DFT results

At the r2SCAN+U level, CoFeCrO4 [P4122] shows an energy above hull of 8 meV/atom and a density of 5.17 g/cm³.
At the r2SCAN level, monoclinic Ge1 O3 Sn1 [C2/c] shows an energy above hull of 104 meV/atom, a cohesive energy of 4.70 eV/atom, a density of 5.44 g/cm³ and a formation energy with spin-orbit coupling of -1.557 eV/atom.
According to r2SCAN, orthorhombic Bi1 Cs1 O5 Sr2 [Immm] has an energy above hull of 0.0 meV/atom, a cohesive energy of 4.42 eV/atom, a density of 6.24 g/cm³ and a formation energy with spin-orbit coupling of -2.059 eV/atom.
At the r2SCAN+U+rVV10 level, tetragonal Br4 Cs2 V1 [I4/mmm] shows an energy above hull of 38 meV/atom and a density of 4.27 g/cm³.
At the r2SCAN level, monoclinic Mg1 O4 W1 [P2/c] shows an energy above hull of 51 meV/atom, a cohesive energy of 6.11 eV/atom, a density of 6.19 g/cm³ and a formation energy with spin-orbit coupling of -2.594 eV/atom. Experiment gives it a density of 6.89 g/cm³ and a formation enthalpy of -345.2 kcal/mol (298 K).
At the r2SCAN level, Mg2ZnO3 [Cc] shows an energy above hull of 94 meV/atom, a cohesive energy of 4.67 eV/atom and a density of 3.79 g/cm³.
According to r2SCAN+rVV10, orthorhombic Ba2 Bi2 Ca1 [Cmc2$_{1}$] has an energy above hull of 1 meV/atom, a cohesive energy of 3.51 eV/atom, a density of 5.61 g/cm³ and a formation energy with spin-orbit coupling of -1.135 eV/atom.
At the r2SCAN+rVV10 level, triclinic Ag2 Ba1 Te2 [P$\bar{1}$] shows an energy above hull of 44 meV/atom, a cohesive energy of 3.59 eV/atom, a density of 6.62 g/cm³ and a formation energy with spin-orbit coupling of -0.866 eV/atom.